DFT results

formula  symmetry  system  theory  result  expt.
Ni9O10  P-1  at 600 K  r2SCAN+U  lattice component of thermal conductivity (κ_l) 5.8 W m-1 K-1; isotopically pure lattice thermal conductivity 5.8 W m-1 K-1; lattice contribution to the thermal conductivity with 100 nm grains 4.5 W m-1 K-1; thermal diffusivity of the lattice 1.4 mm²/s; heat capacity at constant volume (C_v) 4.13 MJ/(m³ K); heat-capacity-weighted anharmonic linewidth-to-frequency ratio in percent 3.5  -
icosahedral boron arsenide (B₆As)  -  at T = 300 K  r2SCAN  lattice component of thermal conductivity (κ_l) 140 W m-1 K-1; isotopically pure lattice thermal conductivity 150 W m-1 K-1; lattice contribution to the thermal conductivity with 100 nm grains 31 W m-1 K-1; thermal diffusivity of the lattice 63 mm²/s; heat capacity at constant volume (C_v) 2.21 MJ/(m³ K); heat-capacity-weighted anharmonic linewidth-to-frequency ratio in percent 0.18  thermal conductivity 1.2 W/(cm K) (boron carbide type, rhombohedral, 300 K, crystal orientation not reported)
olivine-type lithium cobalt arsenate  -  at T = 300 K  r2SCAN+U  lattice component of thermal conductivity (κ_l) 2.3 W m-1 K-1; isotopically pure lattice thermal conductivity 2.3 W m-1 K-1; lattice contribution to the thermal conductivity with 100 nm grains 2.0 W m-1 K-1; thermal diffusivity of the lattice 0.82 mm²/s; heat capacity at constant volume (C_v) 2.84 MJ/(m³ K); heat-capacity-weighted anharmonic linewidth-to-frequency ratio in percent 7.0  -
BaSr₂O₃  Immm  at T = 300 K  r2SCAN  lattice component of thermal conductivity (κ_l) 3.7 W m-1 K-1; isotopically pure lattice thermal conductivity 3.7 W m-1 K-1; lattice contribution to the thermal conductivity with 100 nm grains 2.4 W m-1 K-1; thermal diffusivity of the lattice 1.8 mm²/s; heat capacity at constant volume (C_v) 2.04 MJ/(m³ K); heat-capacity-weighted anharmonic linewidth-to-frequency ratio in percent 4.9  -
Gd₂SnS₅  Pbam  at T = 600 K  r2SCAN  lattice component of thermal conductivity (κ_l) 1.7 W m-1 K-1; isotopically pure lattice thermal conductivity 1.7 W m-1 K-1; lattice contribution to the thermal conductivity with 100 nm grains 1.4 W m-1 K-1; thermal diffusivity of the lattice 0.90 mm²/s; heat capacity at constant volume (C_v) 1.91 MJ/(m³ K); heat-capacity-weighted anharmonic linewidth-to-frequency ratio in percent 4.1  -
langasite Ba₃Fe₃NbSi₂O₁₄  -  at T = 300 K  r2SCAN+U  phononic part of the thermal conductivity for heat flow along the crystallographic a axis 1.7 W m-1 K-1; lattice thermal conductivity κ_l in the b direction 1.7 W m-1 K-1; lattice thermal conductivity along the c axis 2.7 W m-1 K-1  -
Co(IO₃)₂ (cobalt(II) iodate)  P2₁  at T = 300 K  r2SCAN  lattice component of thermal conductivity (κ_l) 2.2 W m-1 K-1; isotopically pure lattice thermal conductivity 2.2 W m-1 K-1; lattice contribution to the thermal conductivity with 100 nm grains 1.7 W m-1 K-1; thermal diffusivity of the lattice 0.98 mm²/s; heat capacity at constant volume (C_v) 2.21 MJ/(m³ K); heat-capacity-weighted anharmonic linewidth-to-frequency ratio in percent 2.7  -
HfS₂ (hafnium disulfide)  P2₁/m  at T = 300 K  r2SCAN  phononic part of the thermal conductivity for heat flow along the crystallographic a axis 6.0 W m-1 K-1; lattice thermal conductivity κ_l in the b direction 10 W m-1 K-1; lattice thermal conductivity along the c axis 11 W m-1 K-1  -
defect chalcopyrite CdGa2Se4  I-4  at 600 K  r2SCAN+rVV10  lattice component of thermal conductivity (κ_l) 2.2 W m-1 K-1; isotopically pure lattice thermal conductivity 2.2 W m-1 K-1; lattice contribution to the thermal conductivity with 100 nm grains 1.5 W m-1 K-1; thermal diffusivity of the lattice 1.4 mm²/s; heat capacity at constant volume (C_v) 1.60 MJ/(m³ K); heat-capacity-weighted anharmonic linewidth-to-frequency ratio in percent 2.3  -
VMoO₅ (vanadyl molybdate)  Cm  at T = 600 K  r2SCAN+U  lattice component of thermal conductivity (κ_l) 3.8 W m-1 K-1; isotopically pure lattice thermal conductivity 3.8 W m-1 K-1; lattice contribution to the thermal conductivity with 100 nm grains 3.1 W m-1 K-1; thermal diffusivity of the lattice 1.2 mm²/s; heat capacity at constant volume (C_v) 3.10 MJ/(m³ K); heat-capacity-weighted anharmonic linewidth-to-frequency ratio in percent 5.7  -
LuY₇O₁₂  I2₁2₁2₁  at T = 600 K  r2SCAN  lattice component of thermal conductivity (κ_l) 5.1 W m-1 K-1; isotopically pure lattice thermal conductivity 5.1 W m-1 K-1; lattice contribution to the thermal conductivity with 100 nm grains 3.4 W m-1 K-1; thermal diffusivity of the lattice 1.9 mm²/s; heat capacity at constant volume (C_v) 2.64 MJ/(m³ K); heat-capacity-weighted anharmonic linewidth-to-frequency ratio in percent 3.0  -
ordered GaSe₀.₅S₀.₅  P3̄m1  at T = 300 K  r2SCAN+rVV10  lattice component of thermal conductivity (κ_l) 19 W m-1 K-1; isotopically pure lattice thermal conductivity 20 W m-1 K-1; lattice contribution to the thermal conductivity with 100 nm grains 9.1 W m-1 K-1; thermal diffusivity of the lattice 12 mm²/s; heat capacity at constant volume (C_v) 1.65 MJ/(m³ K); heat-capacity-weighted anharmonic linewidth-to-frequency ratio in percent 0.60  -
TbAgTe2  P-421m  at 300 K  r2SCAN+rVV10  lattice component of thermal conductivity (κ_l) 1.2 W m-1 K-1; isotopically pure lattice thermal conductivity 1.2 W m-1 K-1; lattice contribution to the thermal conductivity with 100 nm grains 0.82 W m-1 K-1; thermal diffusivity of the lattice 0.84 mm²/s; heat capacity at constant volume (C_v) 1.39 MJ/(m³ K); heat-capacity-weighted anharmonic linewidth-to-frequency ratio in percent 5.1  -
kesterite Ag₂ZnGeS₄  I4̄  at T = 300 K  r2SCAN  lattice component of thermal conductivity (κ_l) 0.74 W m-1 K-1; isotopically pure lattice thermal conductivity 0.75 W m-1 K-1; lattice contribution to the thermal conductivity with 100 nm grains 0.64 W m-1 K-1; thermal diffusivity of the lattice 0.42 mm²/s; heat capacity at constant volume (C_v) 1.76 MJ/(m³ K); heat-capacity-weighted anharmonic linewidth-to-frequency ratio in percent 4.2  -
Ge3O4  P42/mbc  at 600 K  r2SCAN  lattice component of thermal conductivity (κ_l) 4.7 W m-1 K-1; isotopically pure lattice thermal conductivity 4.7 W m-1 K-1; lattice contribution to the thermal conductivity with 100 nm grains 3.4 W m-1 K-1; thermal diffusivity of the lattice 1.6 mm²/s; heat capacity at constant volume (C_v) 2.96 MJ/(m³ K); heat-capacity-weighted anharmonic linewidth-to-frequency ratio in percent 4.3  -
BaSbAsO₆  P312  at T = 300 K  r2SCAN  lattice component of thermal conductivity (κ_l) 8.1 W m-1 K-1; isotopically pure lattice thermal conductivity 8.2 W m-1 K-1; lattice contribution to the thermal conductivity with 100 nm grains 5.7 W m-1 K-1; thermal diffusivity of the lattice 3.9 mm²/s; heat capacity at constant volume (C_v) 2.06 MJ/(m³ K); heat-capacity-weighted anharmonic linewidth-to-frequency ratio in percent 1.0  -
ThB₄O₈  C2/c  at T = 300 K  r2SCAN  phononic part of the thermal conductivity for heat flow along the crystallographic a axis 9.9 W m-1 K-1; lattice thermal conductivity κ_l in the b direction 11 W m-1 K-1; lattice thermal conductivity along the c axis 12 W m-1 K-1  -
orthorhombic distrontium silicide  Pnma  at T = 300 K  r2SCAN  phononic part of the thermal conductivity for heat flow along the crystallographic a axis 1.4 W m-1 K-1; lattice thermal conductivity κ_l in the b direction 1.6 W m-1 K-1; lattice thermal conductivity along the c axis 1.5 W m-1 K-1  -
SrAl₂Se₄  Cccm  at T = 600 K  r2SCAN+rVV10  phononic part of the thermal conductivity for heat flow along the crystallographic a axis 2.2 W m-1 K-1; lattice thermal conductivity κ_l in the b direction 1.0 W m-1 K-1; lattice thermal conductivity along the c axis 0.93 W m-1 K-1  -
AlSiS  R3̄m  at T = 300 K  r2SCAN+rVV10  phononic part of the thermal conductivity for heat flow along the crystallographic a axis 42 W m-1 K-1; lattice thermal conductivity κ_l in the b direction 42 W m-1 K-1; lattice thermal conductivity along the c axis 3.4 W m-1 K-1  -
MgGa₂TeO₆  C2/c  at T = 300 K  r2SCAN  phononic part of the thermal conductivity for heat flow along the crystallographic a axis 7.1 W m-1 K-1; lattice thermal conductivity κ_l in the b direction 6.0 W m-1 K-1; lattice thermal conductivity along the c axis 8.8 W m-1 K-1  -
HfZrS4  C2/m  at 300 K  r2SCAN+rVV10  lattice component of thermal conductivity (κ_l) 8.3 W m-1 K-1; isotopically pure lattice thermal conductivity 8.3 W m-1 K-1; lattice contribution to the thermal conductivity with 100 nm grains 4.4 W m-1 K-1; thermal diffusivity of the lattice 5.1 mm²/s; heat capacity at constant volume (C_v) 1.62 MJ/(m³ K); heat-capacity-weighted anharmonic linewidth-to-frequency ratio in percent 4.0  -
Ca2RhSnO6  P21/c  at 600 K  r2SCAN  phononic part of the thermal conductivity for heat flow along the crystallographic a axis 3.6 W m-1 K-1; lattice thermal conductivity κ_l in the b direction 3.8 W m-1 K-1; lattice thermal conductivity along the c axis 3.5 W m-1 K-1  -
ScUS₃  Cmcm  at T = 300 K  r2SCAN  lattice component of thermal conductivity (κ_l) 4.3 W m-1 K-1; isotopically pure lattice thermal conductivity 4.4 W m-1 K-1; lattice contribution to the thermal conductivity with 100 nm grains 2.9 W m-1 K-1; thermal diffusivity of the lattice 2.4 mm²/s; heat capacity at constant volume (C_v) 1.79 MJ/(m³ K); heat-capacity-weighted anharmonic linewidth-to-frequency ratio in percent 1.3  -